compound	space group	theory	plasma energy [eV]	rms Fermi velocity ⟨v_F²⟩^(1/2) [×10⁵ m/s]	λ × ρ0 [×10⁻¹⁶ Ω m²]	plasma frequency along the direction where it is lowest [eV]	ωp,max [eV]	ρλ along the most favorable axis [×10⁻¹⁶ Ω m²]
Ca1 Pt2	P6₃/mmc	r2SCAN	3.06	3.73	21.7	2.51	3.30	20.2